Calculated properties

r2SCAN+SOC run on InAl2As2P in P3m1 finished: cell volume = 142.8 Å³, number of atoms in the cell = 6, volume per atom = 23.80 Å³
r2SCAN+rVV10 run on ScPS4 in Pnna finished: unit cell volume = 576.2 Å³, number of atoms in the cell = 24
MACE-MPA-0 (machine-learned potential) run on In3GaP3As in P3m1 finished: unit-cell volume = 208.0 Å³, number of formula units Z = 1
PBEsol run on V4AuAlB2 in Amm2 finished: unit cell volume = 198.9 Å³, number of formula units Z = 2
r2SCAN+rVV10 run on α-palladium(II) chloride in Pnnm finished: conventional cell volume = 134.6 Å³, number of formula units Z = 2
PBEsol run on Os6GeAs in R-3m finished: cell volume V (hexagonal axes, Z = 3) = 347.5 Å³
r2SCAN+rVV10 run on SrTi2N2Br4 in P2_1/m finished: unit cell volume (18 atoms) = 426.4 Å³
PET-OMat-S+D3(BJ) (machine-learned potential) run on Sb2S2Te in R-3m finished: volume of the conventional unit cell (hexagonal axes, 15 atoms) = 399.2 Å³
HSE06 run on Sb2CrO2Te3 in I4/mmm finished: cell volume (Z = 2) = 339.4 Å³
PBE run on AuAgIn3 in C2 finished: unit cell volume (20 atoms) = 486.3 Å³, volume per atom = 24.31 Å³
r²SCAN run on CdAs4 in P2_1/c finished: unit cell volume (10 atoms) = 245.7 Å³
r2SCAN+U run on delafossite cuprous chromite finished: conventional cell volume (hexagonal axes, Z = 3) = 130.8 Å³
r²SCAN run on Cs8Ta6O19 in I4/m finished: unit cell volume = 1389 Å³, number of atoms in the cell = 66, volume per atom = 21.04 Å³
PBEsol run on CdHg6SeTe2S4 in Cm finished: unit cell volume = 786.8 Å³, number of atoms in the cell = 28
PBE+D3 run on cubic lanthanum aluminate finished: unit cell volume (5 atoms) = 54.79 Å³
PBEsol run on alpha-cadmium sulfate in Pmn2_1 finished: unit cell volume (Z = 2) = 147.2 Å³
PET-OMat-S+D3(BJ) (machine-learned potential) run on Rb2NiBi2 in Cmcm finished: unit cell volume (Z = 4) = 673.9 Å³, volume per atom = 33.70 Å³
vdW-DF3-opt1 run on Ge7C in Cm finished: cell volume (Z = 2) = 317.4 Å³, volume per atom = 19.84 Å³
r²SCAN run on Cu3Ga in Pm-3m finished: volume of the unit cell (4 atoms) = 48.56 Å³
r2SCAN+U run on CsMnF5 in Immm finished: conventional cell volume = 229.7 Å³, number of formula units Z = 2
r2SCAN+rVV10 run on manganese bismuth selenide (Bi2MnSe4) in C2/m finished: volume of the conventional unit cell = 374.4 Å³, number of atoms in the cell = 14, volume per atom = 26.74 Å³
PBEsol run on rutile SnO2 in P42/mnm finished: cell volume V = 72.69 Å³, number of formula units Z = 2
SevenNet-l3i5+D3(BJ) (machine-learned potential) run on InGaAl2N4 in P-42m finished: cell volume V = 94.72 Å³, number of atoms in the cell = 8
LDA run on NaCl-type barium oxide finished: unit cell volume = 160.4 Å³, number of atoms in the cell = 8, volume per atom = 20.05 Å³
r²SCAN run on NaRa2PuO6 in Fm-3m finished: unit cell volume (40 atoms) = 648.0 Å³
LDA run on La16Al7N12 in P-3m1 finished: conventional cell volume (Z = 1) = 680.4 Å³, volume per atom = 19.44 Å³
MACE-MPA-0 (machine-learned potential) run on FePb in P6/mmm finished: unit cell volume (6 atoms) = 121.8 Å³, volume per atom = 20.30 Å³
r²SCAN run on Re4RuC3 in P-6m2 finished: volume of the unit cell = 88.72 Å³, number of formula units Z = 1, volume per atom = 11.09 Å³
r²SCAN run on CaGa2Se2Te2 in Cccm finished: conventional cell volume (Z = 4) = 808.9 Å³, volume per atom = 28.89 Å³
EAM (force field) run on Ta3Pt in Pm-3n finished: cell volume V = 145.0 Å³, number of formula units Z = 2
optB88-vdW run on Ge2S3Se in P3m1 finished: unit cell volume = 127.1 Å³, number of formula units Z = 1, volume per atom = 21.19 Å³
PET-OMat-S (machine-learned potential) run on Ta3IrRu3Al in I4mm finished: conventional cell volume = 495.6 Å³, number of formula units Z = 4